DFT results

Crystal  Symmetry  Case  experiment  Functional  Remark  Result
Ca2Cu6Sb5  I4/mmm  -  -  r2SCAN  -  states at the Fermi level 0.21 per eV per atom
Ag3BiSe4  I-42m  -  -  vdW-DF-cx  -  volume 28.8 Å³ per atom
Sr3Ca2(PO4)3F  P1  -  -  r2SCAN  -  mean Bader charge (Sr) 1.68 e; mean Bader charge (Ca) 1.67 e; mean Bader charge (P) 3.86 e; mean Bader charge (O) -1.59 e; mean Bader charge (F) -0.86 e
fcc Pt(111)/β-TeO3(11-20), coincidence cell 2  -  -  -  r2SCAN+rVV10  this method failed a lab check: work of separation  work of separation 2.09 J/m²
ZrTa3Ga2  Fmm2, no. 42  -  -  PBEsol  without LO-TO splitting  top optical phonon 299 cm⁻¹
Sr2Ir3PdGe4  P-4m2, no. 115  -  -  r2SCAN  -  plasma frequency 3.63 eV; rms Fermi velocity 3.86 ×10⁵ m/s; resistivity times mean free path 15.5 ×10⁻¹⁶ Ω m²; lowest plasma frequency 1.77 eV; highest plasma frequency 4.27 eV; resistivity times mean free path along best axis 11.6 ×10⁻¹⁶ Ω m²
CsAlBiH  P3m1, no. 156  -  -  PET-MAD-S 1.6 (machine-learned potential)  -  elastic constant C44 14.67 GPa; Poisson's ratio (Hill average) 0.238; longitudinal speed of sound in a polycrystal 2.991 km/s; transverse speed of sound in a polycrystal 1.754 km/s; elastic Debye temperature 185.8 K
MgPd6Au  P4/mmm  -  -  r2SCAN  -  nearest neighbours (Pd–Pd) 2.75 Å; nearest neighbours (Mg–Pd) 2.77 Å; nearest neighbours (Pd–Au) 2.77 Å
LaOBr  P4/nmm, no. 129  -  density 6.11 g/cm³ (PbFCl type, X-ray density from lattice constants, X-ray diffraction), a = 4.14, c = 7.36 Å (PbFCl type)  HSE06+D3  -  density 6.090 g/cm³; mean distance to the nearest neighbour 2.682 Å; lattice constant a 4.117 Å; lattice constant c 7.555 Å; mean distance from the La site to its 4 nearest neighbours 2.380 Å
Sc2AgGa3  P3m1, no. 156  -  -  r2SCAN  -  density of states within about 0.2 eV of the Fermi level 0.248 states/eV per atom; Drude plasma energy (mean over directions) 2.463 eV; Drude plasma energy (in the basal plane) 2.791 eV; Drude plasma energy (along c) 1.618 eV; resistivity times mean free path, ρλ (mean over directions) 37.58 10⁻¹⁶ Ω m²; resistivity times mean free path, ρλ (in the basal plane) 29.87 10⁻¹⁶ Ω m²
BaCuS2  P4/nmm, no. 129  -  -  r2SCAN  -  mean Bader charge (Ba) 1.49 e; mean Bader charge (Cu) 0.59 e; mean Bader charge (S) -1.04 e
Li2SnSe3·7H2O  P-1, no. 2  -  -  r2SCAN + SOC  -  r2SCAN gap with the coupling 2.36 eV
Rb2BO3  P63/mmc, no. 194  -  -  r2SCAN  -  mean Bader charge (Rb) 0.88 e; mean Bader charge (B) 2.40 e; mean Bader charge (O) -1.39 e
LiFeW2O8  C2/c, no. 15  -  -  r2SCAN+U  -  bulk modulus 119 GPa
Sc4Ni2PtZn  R-3m  -  -  r2SCAN  -  states at the Fermi level 0.59 per eV per atom
MnNi14Zn  Amm2, no. 38  -  -  r2SCAN  -  nearest neighbours (Ni–Ni) 2.46 Å; nearest neighbours (Ni–Zn) 2.46 Å; nearest neighbours (Mn–Ni) 2.47 Å
RbZnRuBr6  P312  -  -  HSE06  -  sizes of the largest moments within atomic spheres (Ru) 0.79 μB
Y2Pd2Al3  C2/m, no. 12  -  -  r2SCAN  -  interband ε2 (0.5 eV) 93; interband ε2 (0.75 eV) 49; interband ε2 (1 eV) 38; interband ε2 (1.25 eV) 28; interband ε2 (1.5 eV) 20; interband ε2 (2 eV) 15
NbMo3Al4  Pm, no. 6  -  -  HSE06  -  lowest optical phonon at the zone centre (negative if imaginary) 105.4 cm⁻¹
BeInVF6  P1, no. 1  -  -  r2SCAN+U+rVV10  -  energy above hull 71 meV/atom; density 3.67 g/cm³
Li2CaGeO4  I-42m, no. 121  point defect V_Ca, optimal growth conditions for forming the defect  -  r2SCAN with HSE06 band edges  -  formation energy with Fermi level in mid gap 1.05 eV
SrV2O6  C2/m  Mo on V's site  -  r2SCAN with HSE06 band edges  The perfect crystal gains by a distortion that a defect or a carrier set off in another calculation, so it is probably unstable at 0 K, and these numbers are for the undistorted form  zero phonon line (hole capture at charge 0) 3.15 eV; relaxation energy (hole capture at charge 0) 0.57 eV; mean phonon energy (hole capture at charge 0) 79 meV; emission peak if radiative (hole capture at charge 0) 2.58 eV; emission width at 300 K (hole capture at charge 0) 0.52 eV
La4N2Te2S  C2/m, no. 12  hole transport  -  HSE06 + SOC  -  highest power factor over relaxation time (300 K) 6.3 ×10¹⁰ W/(m K² s); highest power factor over relaxation time (600 K) 18 ×10¹⁰ W/(m K² s); highest power factor over relaxation time (900 K) 29 ×10¹⁰ W/(m K² s)
BaV4O8  C2/m  -  -  r2SCAN+U shifted to the HSE06 gap  -  calculated onset above band gap 0.00 eV; onset of direct absorption at 10 per μm 1.85 eV; direct absorption at 589 nm 16 per μm; efficiency of an ideal solar cell 0.5 μm thick by direct absorption 29.0 %